{"compound": "RbKGeF6", "space_group": "F-43m", "method": "r²SCAN+U ΔSCF, scaled to measurement", "estimated energy of the first 4f–5d absorption band of Eu²⁺ [eV]": 3.89}
{"compound": "KNaSiF6 (potassium sodium hexafluorosilicate)", "space_group": "F-43m", "system": "site: K", "method": "r²SCAN+U ΔSCF estimate, scaled to measurement", "estimated energy of the first 4f–5d absorption band of Eu²⁺ [eV]": 3.99}